Simulation summary

compound; space group; theory; remark; result
ZnNa2SiS2Se2; Fmm2; DFT-PBEsol; -; formation energy per atom -0.80 eV per atom
ordered InSe0.25S0.75; Pmn2_1; r2SCAN+SOC; The undoped crystal's own electrons and holes change the coefficient by 10 μV/K or more up to 10¹⁸ per cm³ at 900 K, and the second set's often at heavier doping and lower temperature too. Those values hang on the gap, and on giving electrons and holes the same relaxation time. r2SCAN usually makes a gap too narrow. HSE06 gives these bands a gap of 1.48 eV; "undoped Seebeck coefficient at 600 K -529 uV/K; undoped Seebeck coefficient at 900 K -430 uV/K"